Formula	Space group	Case	Functional	Remark	Result
Ta2Si	I4/mcm	Be substituting for Si, 25% Be	HISS	-	near-Fermi-level density of states (DOS, window half-width ≈ 0.4 eV) 0.328 states/eV per atom
BiXeF9	No. 2	-	r2SCAN+rVV10	-	magnitude of the Xe quadrupole coupling constant 713 MHz; highest zero-field quadrupole resonance frequency of the Xe nuclei 357 MHz
Nb2V4InSn	No. 123	double counting: fixed, bands: pbesol, kelvin: 600	PBEsol+DMFT at 600 K with a fixed double counting, paramagnetic	-	gap in the paramagnetic DMFT spectral function 0.0 eV; effective mass enhancement from dynamical mean-field theory 1.73; coefficient of the T-linear electronic heat capacity per formula unit in DMFT 54.1 mJ/(mol K²); largest long-lived local moment along one axis in paramagnetic DMFT 0.79 μ_B; maximum root-mean-square z component of the instantaneous local moment in DMFT 2.11 μ_B
Mn4PdNi5	No. 47	-	DFT (r2SCAN)	doubtful: it relaxed to a cell whose proportions differ from the given one's by over 8%	atomic volume 12.5 A^3/atom
largely disordered Al3Ta on amorphous HfO2 with 7 O/nm² between them	-	-	r2SCAN with HSE06 band edges	a learned potential made the glass; doubtful	E_F − E_v at the interface 4.484 eV
InTaS4	No. 13	-	r2SCAN+rVV10	-	calculated smallest direct gap 0.82 eV
Sc3IrSi3	C2/m	-	DFT (r2SCAN)	-	interband imaginary permittivity ε″ at 0.5 eV 62; interband imaginary permittivity ε″ at 0.75 eV 42; interband imaginary permittivity ε″ at 1 eV 25; interband imaginary permittivity ε″ at 1.25 eV 19; interband imaginary permittivity ε″ at 1.5 eV 14; interband imaginary permittivity ε″ at 2 eV 14
NdGeBO5	No. 14	-	DFT (r2SCAN)	-	bulk modulus divided by modulus of rigidity 2.03; compressional wave velocity 6.54 km/s; transverse sound velocity 3.57 km/s; mean sound speed 3.98 km/s; Debye temperature (Θ_D) 519 K; amorphous limit of the lattice thermal conductivity 1.5 W/mK
ZrV2C2	R-3m	-	hybrid DFT (HSE06)	-	near-Fermi-level density of states (DOS, window half-width ≈ 0.2 eV) 0.247 states/eV per atom; Voigt–Reuss–Hill shear modulus 120.7 GPa; polycrystalline Young's modulus (Hill) 308.8 GPa; c11 456.0 GPa; c12 108.3 GPa; c13 129.7 GPa
Ti3CoZn	No. 11	-	DFT (r2SCAN)	-	resistivity × MFP, worst axis 52.8 ×10⁻¹⁶ Ω m²
Ir4Rh2NiAl7	No. 12	-	DFT (r2SCAN)	-	calculated electronic band gap 0.00 eV
UB2O6	No. 15	electrons	HSE06 + spin-orbit coupling	The electrons are so heavy that they may hop rather than move in bands, which the calculation assumes	thermoelectric power at 900 K and a carrier density of 1e+18 cm⁻³ -947 μV K⁻¹; thermoelectric power at 900 K and a carrier density of 1e+19 cm⁻³ -748 μV K⁻¹; thermoelectric power at 900 K and a carrier density of 1e+20 cm⁻³ -550 μV K⁻¹; thermoelectric power at 900 K and a carrier density of 1e+21 cm⁻³ -350 μV K⁻¹
YRhAu2	P4/mmm	-	DFT (r2SCAN)	-	interband imaginary permittivity ε″ at 3 eV 20; interband imaginary permittivity ε″ at 5 eV 4.7
NaBaTaVO6	No. 129	-	hybrid DFT (HSE06)	-	calculated electronic band gap 1.75 eV
Sr2RhCu3	No. 69	-	DFT (r2SCAN)	-	average imaginary part of the interband relative permittivity (800–2500 nm) 23
Ba2Ir3	No. 64	-	DFT (r2SCAN)	-	shear modulus G 27.8 GPa; Young's modulus 74.5 GPa; lateral contraction ratio ν 0.34; ρ_calc 11.4 g cm⁻³; inverse volume compressibility 72.6 GPa; universal anisotropy index A^U 0.42
NiRhF6	No. 148	at a temperature of 300 K	r2SCAN+U	-	wavenumber below which vibrational modes carry 50% of the heat current 67 cm-1; wavenumber below which vibrational modes carry 90% of the heat current 165 cm-1
KBiP2S6	P21	-	DFT (r2SCAN)	-	m*_DOS,e 8.19 m_0; density of states effective mass of holes m_dh 2.17 m_0; smallest splitting between the lowest and next conduction bands near the conduction band minimum 0.04 eV; m*_e along the lightest axis 2.41 m_0; heaviest principal electron mass 27.42 m_0; magnitude of the exchange splitting of the conduction band edge 0.00 eV
HfWGa	No. 59	-	DFT (r2SCAN)	metallic, and in good metals electrons carry most of the heat	bulk modulus divided by modulus of rigidity 2.47; compressional wave velocity 4.52 km/s; transverse sound velocity 2.32 km/s; mean sound speed 2.60 km/s; Debye temperature (Θ_D) 298 K; amorphous limit of the lattice thermal conductivity 0.76 W/mK
FrRbVS3	No. 12	-	r2SCAN+rVV10	-	formation energy relative to the convex hull 0.0 meV per atom; ρ_calc 3.97 g cm⁻³; formation enthalpy with spin-orbit coupling -1.395 eV per atom
Ni3Cu2Ga	No. 10	-	DFT (PBEsol)	-	atomic volume 11.1 A^3/atom
Sc2Zn16Ga	No. 160	-	DFT (r2SCAN)	-	elastic constant C11 171 GPa; elastic constant C12 61.9 GPa; elastic constant C13 54.0 GPa; elastic constant C33 193 GPa; elastic constant C44 62.6 GPa; elastic constant C14 -0.5 GPa
Pt2In14Ga3O8F15	No. 148	-	DFT (r2SCAN)	-	formation energy relative to the convex hull 0.0 meV per atom; cohesive energy 4.23 eV per atom; ρ_calc 6.52 g cm⁻³; formation enthalpy with spin-orbit coupling -2.099 eV per atom
Y4AlSiO8N	P21/c	-	DFT (r2SCAN)	-	formation energy relative to the convex hull 15 meV per atom; cohesive energy 6.93 eV per atom; ρ_calc 4.54 g cm⁻³
Sc2Te3(001) [Fddd]/RbGeI3(110) [Pm-3m] heterointerface	-	-	r2SCAN+rVV10 with HSE06 band edges	-	VBO (Sc2Te3 − RbGeI3) 0.80 eV; CBO (Sc2Te3 − RbGeI3) 0.77 eV
Rb2InP2S7	No. 12	-	r2SCAN+rVV10	-	n-type DOS effective mass 1.8 m_0; effective density of states in the conduction band at room temperature 6.1e+19 cm⁻³; energy offset of the second conduction band from the first 0.39 eV; effective mass (holes) 3.1 m_0; valence-band density-of-states effective mass 5.0 m_0; effective density of states in the valence band at room temperature 2.8e+20 cm⁻³
AcScTeO6	No. 149	-	DFT (PBEsol)	-	atomic volume 14.6 A^3/atom
spinel MgMn2O4	No. 141	at a temperature of 300 K	r2SCAN+U	-	κ_L along a in a single 100 nm grain 13 W/mK; κ_L along b in a single 100 nm grain 13 W/mK; lattice thermal conductivity along the c axis within a single 100 nm grain 5.9 W/mK
Sc2WO6	No. 136	-	DFT (r2SCAN)	-	3d-projected electron count per Sc site in the occupied bands 1.1; occupied Sc 3d band centre relative to the VBM -3.11 eV; 5d-projected electron count per W site in the occupied bands 3.0; occupied W 5d band centre relative to the VBM -4.65 eV; 2p-projected electron count per O site in the occupied bands 4.9; occupied O 2p band centre relative to the VBM -2.61 eV
B6TeO12	No. 148	-	DFT (r2SCAN)	-	shear modulus G 5 GPa; Young's modulus 14 GPa
Cs2La2OSe3	P3m1	-	hybrid DFT (HSE06)	-	E_f -2.08 eV per atom
Li3In3RhO8	No. 166	-	hybrid DFT (HSE06)	-	calculated electronic band gap 1.62 eV